Simulation summary

Crystal; Symmetry; Method; Unit cell volume (42 atoms) [Å³]
Mo4Gd2O15; P21/c; r2SCAN+U; 685.4